Computed values

SrAu4Sn6 (space group I-42m) was studied in r2SCAN, where its unit-cell volume (Z = 2) equals 572.7 Å³.